We ran r2SCAN on BaHgO$_2$ (space group P-31m, trigonal) and found that its volume of the unit cell (12 atoms) is 257.5 Å³ and its volume per atom is 21.46 Å³.
When Zr$_8$Co$_2$Ni (space group C2/m, monoclinic) is calculated with r2SCAN, the volume of the conventional unit cell is 429.0 Å³ and the number of atoms in the cell is 22.
When MgHf$_2$ (space group C2/m, monoclinic) is calculated with mBEEF, the unit cell volume is 131.3 Å³, the number of atoms in the cell is 6 and the volume per atom is 21.88 Å³.
When TiW3S5Te3 (space group P3m1) is calculated with r²SCAN+D3(BJ), the unit cell volume (12 atoms) is 248.6 Å³ and the volume per atom is 20.72 Å³.